| compound | symmetry | system | method | remark | result |
|---|---|---|---|---|---|
| kesterite Ag2Se4SiZn | - | Si-on-Zn antisite | r2SCAN with HSE06 band edges | - | (2+/0) defect level above the top of the valence band 1.11 eV; (2+/0) defect level below the bottom of the conduction band 0.86 eV |
| magnesium selenate | Cmcm, no. 63 | vacant O site, Wyck. 8f, x/a = 0, y/b = 0.24, z/c = 0.04 | HSE06 | further charges may be stable | (+/0) defect level above the top of the valence band 0.78 eV; donor ionization energy (+/0) 4.56 eV |
| I6Li2O18Pt | P3, no. 143 | O interstitial | HSE06 | - | (2+/0) defect level above the top of the valence band 1.23 eV; (2+/0) defect level below the bottom of the conduction band 2.30 eV; (0/2−) defect level above the top of the valence band 2.42 eV; (0/2−) defect level below the bottom of the conduction band 1.11 eV |
| alpha-bismuth tetratitanate | - | Cl at the O position, Wyck. 8f, x/a = 0.18, y/b = 0.26, z/c = 0.72 | HSE06 | - | (+/0) defect level above the top of the valence band 3.60 eV; donor ionization energy (+/0) 0.00 eV |
| HZO | Pc, no. 7 | Si-vacancy pair (Si_{Hf}–Va_{Hf}), alloy in an ordered configuration | r2SCAN | the host may rearrange around Si_Hf–v_Hf(-1); Si_Hf–v_Hf(-4) may not be converged | (−/4−) defect level above the top of the valence band 1.04 eV |
| beta-Si3N4 | P63/m | P on Si's site next to P on Si's site | HSE06 | some electrons of P_Si–P_Si(-4) may be the host's own; P_Si–P_Si(-4) may not be converged; P_Si–P_Si(-6) may not be converged; some electrons of P_Si–P_Si(-6) may be the host's own | (4−/6−) defect level above the top of the valence band 5.64 eV; (4−/6−) defect level below the bottom of the conduction band 0.14 eV |
| rubidium zirconium phosphate | R-3c, no. 167 | Sc at the Zr position | HSE06 | further charges may be stable | acceptor ionization energy (0/−) 0.64 eV; (0/−) defect level below the bottom of the conduction band 5.68 eV |
| BaO3Zn2 | Immm, no. 71 | Al at the Zn position | HSE06 | - | (+/0) defect level above the top of the valence band 3.15 eV; donor ionization energy (+/0) 0.00 eV |
| rutile germanium dioxide | P4_2/mnm, no. 136 | F at the O position | r2SCAN with HSE06 band edges | further charges may be stable | (+/0) defect level above the top of the valence band 3.71 eV; donor ionization energy (+/0) 0.02 eV |
| Al3GaN4 | Pmn2_1, no. 31 | N-on-Ga antisite | r2SCAN with HSE06 band edges | - | (2+/+) defect level above the top of the valence band 1.02 eV; (2+/+) defect level below the bottom of the conduction band 3.94 eV; (+/0) defect level above the top of the valence band 2.30 eV; donor ionization energy (+/0) 2.67 eV; acceptor ionization energy (0/−) 2.45 eV; (0/−) defect level below the bottom of the conduction band 2.51 eV |
| stannite-type Cu2HgS4Sn | - | interstitial H atom | HSE06 | - | (+/0) defect level above the top of the valence band 0.69 eV; donor ionization energy (+/0) 0.00 eV |
| CdSe2Zn | Cm, no. 8 | vanadium at the Zn position, site at 0.49 0 0.48, multiplicity 2, Wyckoff letter a | HSE06 | - | (+/0) defect level above the top of the valence band 1.16 eV; donor ionization energy (+/0) 0.69 eV |
| MgS4Zn3 | P-43m, no. 215 | Zn interstitial | r2SCAN with HSE06 band edges | further charges may be stable | (2+/0) defect level above the top of the valence band 2.69 eV; (2+/0) defect level below the bottom of the conduction band 0.88 eV; acceptor ionization energy (0/−) 3.52 eV; (0/−) defect level below the bottom of the conduction band 0.05 eV |
| Mg2SeTe | P3m1, no. 156 | vacant Te site | r2SCAN+rVV10 with HSE06 band edges | further charges may be stable | (2+/+) defect level above the top of the valence band 1.22 eV; (2+/+) defect level below the bottom of the conduction band 1.45 eV; (+/0) defect level above the top of the valence band 1.29 eV; donor ionization energy (+/0) 1.38 eV |
| monoclinic HfO2 | P21/c | Zr on Hf's site next to interstitial Li | r2SCAN | some electrons of Zr_Hf–Li_i(0) may be the host's own | (+/0) defect level above the top of the valence band 4.35 eV |
| AlCu2InSe4 | I-42m, no. 121 | Si at the Al position | HSE06 | - | (+/0) defect level above the top of the valence band 1.16 eV; donor ionization energy (+/0) 0.01 eV |